Simulation summary

[r2SCAN] KGd2CuS4 in Cmcm, 155Gd Mössbauer spectrum: δ(Gd) relative to the SmPd3 source = 0.54 mm/s, e²qQ for Gd = 0.92 mm/s, Vzz(Gd) = 2.09 ×10²¹ V/m², electric field gradient asymmetry η at the gadolinium nucleus = 0.20
[r2SCAN] Gd(SeO3)Cl in Pnma, 155Gd Mössbauer resonance: δ(Gd) relative to the SmPd3 source = 0.55 mm/s, e²qQ for Gd = -4.76 mm/s, Vzz(Gd) = -10.8 ×10²¹ V/m², electric field gradient asymmetry η at the gadolinium nucleus = 0.50